Calculated properties

| crystal | symmetry | system | method | result |
|---|---|---|---|---|
| Zn2MnSe3 | Cc, No. 9 | - | r²SCAN | mean vibrational wavenumber of the Zn sublattice 143 cm-1; mean vibrational wavenumber of the Mn sublattice 165 cm-1; mean vibrational wavenumber of the Se sublattice 154 cm-1 |
| InP (111)B on a RuGa2 (001) substrate | - | - | r2SCAN+rVV10 with HSE06 band edges | VBM of InP relative to RuGa2 -0.76 eV; CBM of InP relative to RuGa2 0.04 eV |
| Ag2Ga2TeSe3 | Fmm2, No. 42 | - | GGA-PBEsol | volume 26 A^3/atom |
| Ra3Sr2CaSe3Te3 | Cm, No. 8 | - | AM05 | volume 37 A^3/atom |
| BaGa2SiS6 | P1, No. 1 | T = 300 K | r²SCAN | κ_ph ∥ a 1.1 W/m·K; b-axis lattice thermal conductivity 1.1 W/m·K; lattice thermal conductivity along the c axis 1.0 W/m·K |
| PbZr3O8 | I-42m, No. 121 | - | r²SCAN | mean vibrational wavenumber of the Pb sublattice 131 cm-1; mean vibrational wavenumber of the Zr sublattice 208 cm-1; mean vibrational wavenumber of the O sublattice 427 cm-1 |
| TiSi2 (010) (Cmcm)/Ge (100) junction | - | - | r2SCAN+rVV10 | shortest interatomic distance across the interface 2.54 Å; interface dipole (ID) -0.73 eV |
| AcScMgGe2 | I-4m2, No. 119 | - | r²SCAN | total DOS at the Fermi energy calculated with SOC 0.23 per eV per atom |
| PdTe5(001) surface | P2/m, No. 10 | outermost layer half a layer of Te, subsurface Te and Te | r2SCAN+rVV10 | E_vac − E_F 4.6 eV |
| Cs2Cu2F7 | C2/m | - | r²SCAN | ΔE_hull 70 meV atom⁻¹; E_coh 3.62 eV per atom; ρ 4.64 g/cc |
| TiNb2Ir3 | Cmmm, No. 65 | - | r²SCAN | reflectivity at 450 nm 60 %; reflectivity at 550 nm 56 %; reflectivity at 633 nm 53 %; reflectivity at 650 nm 52 % |
| SrMgGe | Pnma, No. 62 | N-for-Ge substitution (N_Ge) | r2SCAN with HSE06 band edges | unpaired-spin count for q = +1 0.00; unpaired-spin count for q = 0 1 |